When SnAg<sub>2</sub>Pd<sub>3</sub> (Cmmm, orthorhombic) is calculated with r2SCAN, the conventional cell volume is 198.3 Å³ and the number of atoms in the cell is 12.
We ran r2SCAN+rVV10 on PaLi<sub>2</sub>Cs<sub>2</sub>Se<sub>4</sub> (C2/m, monoclinic) and found that its conventional cell volume (Z = 2) is 528.7 Å³.
When AlSb (F-43m) is calculated with PBE+D3(BJ), the conventional cell volume (8 atoms) is 234.5 Å³.
When AgCuGa2S2Te2 (C2) is calculated with LDA, the conventional cell volume (Z = 2) is 370.7 Å³.
We ran HSE06 on MgSrS<sub>2</sub> (Pmmn, orthorhombic) and found that its conventional cell volume (8 atoms) is 186.2 Å³.
We ran r2SCAN on Pb<sub>3</sub>GeO<sub>4</sub> (I-43m, cubic) and found that its conventional cell volume is 283.0 Å³ and its number of atoms in the cell is 16.
When CuNi<sub>3</sub> (I4/mmm, tetragonal) is calculated with MACE-MPA-0 (machine-learned potential), the conventional cell volume is 89.46 Å³, the number of atoms in the cell is 8 and the volume per atom is 11.18 Å³.
When TaLi<sub>2</sub>O<sub>3</sub> (C2/c, monoclinic) is calculated with PBEsol, the conventional cell volume is 216.1 Å³ and the number of formula units Z is 4.